Task: estimate the SevenNet-0 (machine-learned potential) result for EuCo4P3 (P4/mmm) (remark: without LO-TO splitting).
Answer: highest phonon wavenumber at q = 0 (without LO–TO splitting) 371 cm^-1